{"formula": "Mn2Pd3Al", "sg": "P2/m", "xc": "r2SCAN + SOC", "MAE/V [MJ/m³]": 0.50, "magnetocrystalline anisotropy (MCA) [meV per magnetic atom]": 0.14}
{"formula": "Sc2Co3Ru", "sg": "R-3m", "xc": "r2SCAN + SOC", "MAE/V [MJ/m³]": -1.28, "magnetocrystalline anisotropy (MCA) [meV per magnetic atom]": -0.17, "net spin magnetization [T]": 0.60}
{"formula": "Ag2PdCr2O6", "sg": "C2/m", "xc": "r2SCAN + SOC", "MAE/V [MJ/m³]": 0.24, "magnetocrystalline anisotropy (MCA) [meV per magnetic atom]": 0.11}
{"formula": "SrRuO3", "sg": "P63mc", "xc": "r2SCAN + SOC", "MAE/V [MJ/m³]": -13.9, "magnetocrystalline anisotropy (MCA) [meV per magnetic atom]": -6.0, "measured": "SrRuO3 (orthorhombic, Pnma): magnetic anisotropy constant = 0.64 MJ/m³ (0 K)"}
{"formula": "Zr2Fe2Co15", "sg": "R-3m", "xc": "r2SCAN + SOC", "MAE/V [MJ/m³]": 1.48, "magnetocrystalline anisotropy (MCA) [meV per magnetic atom]": 0.13, "magnetocrystalline anisotropy field μ₀H_A [T]": 2.5, "dimensionless magnetic hardness (κ)": 0.93, "theoretical maximum energy product [kJ/m³]": 430, "net spin magnetization [T]": 1.47}
{"formula": "Ni8Al", "sg": "I4/mmm", "xc": "r2SCAN + SOC", "MAE/V [MJ/m³]": -0.28, "magnetocrystalline anisotropy (MCA) [meV per magnetic atom]": -0.021, "net spin magnetization [T]": 0.49}
{"formula": "Na3InCr2Se6", "sg": "C2/m", "xc": "r2SCAN + SOC", "MAE/V [MJ/m³]": 0.0060, "magnetocrystalline anisotropy (MCA) [meV per magnetic atom]": 0.0049, "net spin magnetization [T]": 0.27}
{"formula": "LiMnScCl6", "sg": "P-31c", "xc": "r2SCAN + SOC", "MAE/V [MJ/m³]": -0.047, "magnetocrystalline anisotropy (MCA) [meV per magnetic atom]": -0.058}
{"formula": "V2Mn3CoGa2", "sg": "R3m", "xc": "r2SCAN + SOC", "MAE/V [MJ/m³]": -0.53, "magnetocrystalline anisotropy (MCA) [meV per magnetic atom]": -0.059, "net spin magnetization [T]": 0.84}
{"formula": "NiPt2", "sg": "C2/m", "xc": "r2SCAN + SOC", "MAE/V [MJ/m³]": 3.46, "magnetocrystalline anisotropy (MCA) [meV per magnetic atom]": 0.91}
{"formula": "Fe7Ga", "sg": "I4/mmm", "xc": "r2SCAN + SOC", "MAE/V [MJ/m³]": 0.37, "magnetocrystalline anisotropy (MCA) [meV per magnetic atom]": 0.031, "magnetocrystalline anisotropy field μ₀H_A [T]": 0.42, "dimensionless magnetic hardness (κ)": 0.31, "theoretical maximum energy product [kJ/m³]": 600, "net spin magnetization [T]": 2.20, "measured": "Fe0.875Ga0.125 (alloy, Im-3m): magnetic anisotropy constant = 0.055 MJ/m³ (single crystal)"}
{"formula": "CaFePdGe2", "sg": "I-4m2", "xc": "r2SCAN + SOC", "MAE/V [MJ/m³]": -0.93, "magnetocrystalline anisotropy (MCA) [meV per magnetic atom]": -0.53}